Simulation summary

Fr3MoCl6 in P-31c was studied in r2SCAN+U+rVV10, where its unit cell volume equals 822.4 Å³ and its number of formula units Z equals 2.
tetragonal Au3PdSr2Ba8O16 in P-4m2 was studied in DFT (r2SCAN), where its unit cell volume (Z = 1) equals 508.5 Å³.
Within DFT-PBEsol, orthorhombic BiPbO2F in P2221 is found to have a unit cell volume of 190.3 Å³, a number of formula units Z of 2 and a volume per atom of 19.03 Å³.
SrAu4In in F-43m was studied in rSCAN, where its unit cell volume equals 513.1 Å³ and its number of formula units Z equals 4.